DFT results

Lu$_{2}$O$_{3}$(110)/AlInP$_{2}$(112) [zincblende (110)] stack
functional: r²SCAN+rVV10
ideal work of separation (W$_{sep}$): 0.96 J/m²
d$_{min}$ (film–substrate): 1.78 angstrom
interface dipole potential: -1.69 eV

manganese iron antimonide (MnFeSb) (No. 216)
functional: r2SCAN
CIE L*: 70
redness (a*): 1
colour coordinate b*: 0.00
C* (CIELAB color): 1

ordered ZnSe$_{0.5}$S$_{0.5}$ (No. 115)
functional: r2SCAN
density: 4.76 g cm⁻³
formation energy ΔE$_{cp}$ relative to the most competing phases: 10 meV atom⁻¹
atomization energy per atom: 3.01 eV per atom

VSn2 (P6422)
functional: r2SCAN
near-Fermi-level density of states (DOS, window half-width ≈ 0.2 eV): 0.240 states/eV per atom
spin polarization near the Fermi level: -88.63 %
largest atomic spin magnetic moment: 1.248 μ_B

sodium magnesium vanadium oxide (NaMg$_{4}$V$_{3}$O$_{12}$) (No. 122)
functional: r2SCAN
remark: signs depend on the cell's orientation
piezoelectric polarisation per unit strain, e$_{14}$: -0.10 C/m²
piezoelectric polarisation per unit strain, e$_{36}$: -0.12 C/m²

Co2AlSi2 (P-3m1), Ru substituting for Al, 1 in 6
functional: r²SCAN+rVV10
near-Fermi-level density of states (DOS, window half-width ≈ 0.4 eV): 0.348 states/eV per atom
spin polarization near the Fermi level: -6.90 %
total magnetization of the cell: 3.135 μ_B
largest atomic spin magnetic moment: 1.450 μ_B

barium yttrium gallium sulfide (Ba$_{2}$YGaS$_{5}$) (No. 2)
functional: r²SCAN+rVV10
single-crystal elastic constant C44: 25.3 GPa
single-crystal elastic constant C55: 23.7 GPa
single-crystal elastic constant C66: 30.6 GPa
single-crystal elastic constant C14: 1.8 GPa
single-crystal elastic constant C15: -2.3 GPa
single-crystal elastic constant C16: -7.9 GPa

chromium gallium phosphide (Cr$_{6}$GaP) (No. 200)
functional: r2SCAN
enthalpy of formation: -0.03 eV per atom

C$_{17}$H$_{15}$N$_{3}$O$_{4}$S (No. 2), F-for-O substitution (F$_{O}$), 2i site at (0.48, 0.56, 0.74)
functional: HSE06
transition level ε(0/1+) measured from the VBM: 0.34 eV
donor ionization energy (0/1+): 2.59 eV
acceptor ionization energy (1-/0): 2.65 eV
transition level ε(1-/0) measured down from the CBM: 0.29 eV

rhodium niobium oxide (RhNb$_{2}$O$_{7}$) (No. 136)
functional: r²SCAN+rVV10
remark: the magnetic order is undecided
net magnetization: 0.10 μ_B/atom

Dy2SiO4Se (Pbcm)
functional: r2SCAN
Si–O nearest-neighbor distance: 1.63 angstrom
Dy–O nearest-neighbor distance: 2.34 angstrom
Dy–Se nearest-neighbor distance: 2.87 angstrom

Cr$_{2}$V$_{2}$O$_{2}$(BO$_{4}$)(PO$_{4}$) (No. 5)
functional: r2SCAN
enthalpy of formation: -2.51 eV per atom

orthorhombic La$_{2}$TiO$_{5}$
functional: r2SCAN
O 2p electron count per atom (filled states): 4.8
centre of gravity of the occupied O 2p states with respect to the top of the valence band: -1.74 eV

GdNHBr (No. 186)
functional: r²SCAN+rVV10
net magnetization: 0.00 μ_B/atom

Pt-Rh-Ga compound Pt$_{2}$RhGa (No. 123)
functional: r2SCAN
absorptive part ε$_{2}$ of the interband dielectric function averaged from 800 to 2500 nm: 30

rhombohedral RuSrF₆ (R-3m, rhombohedral)
functional: r2SCAN
enthalpy of formation: -2.87 eV per atom